{"compound": "cesium calcium hafnium fluoride CsCaHfF7", "space_group": "#63", "method": "DFT (r2SCAN)", "average atomic basin volume of cesium from Bader analysis [Å^3]": 34.8, "average atomic basin volume of calcium from Bader analysis [Å^3]": 11.5, "average atomic basin volume of hafnium from Bader analysis [Å^3]": 9.4, "average atomic basin volume of fluorine from Bader analysis [Å^3]": 15.8}
{"compound": "BeCdGe2P4", "space_group": "I-4", "method": "DFT (r2SCAN)", "maximum thickness-shear electromechanical coupling coefficient k² [%]": 0.1, "maximum e_31,f [C/m²]": 0.11, "maximum energy harvesting figure of merit [GPa]": 0.11}
{"compound": "Zr-Ti-Mo-Li compound ZrTiMoLi", "space_group": "#216", "method": "MS-PBEl", "DOS within ~0.2 eV of E_F [states/eV per atom]": 0.706, "average Fermi velocity [10⁵ m/s]": 3.860}
{"compound": "copper tantalum niobium sulfide Cu6TaNbS8", "space_group": "#115", "system": "mobile electrons", "method": "r²SCAN with spin–orbit coupling", "max. power factor/τ (Seebeck magnitude ≥ 100 μV/K, T = 300 K) [×10¹⁰ W/(m K² s)]": 12}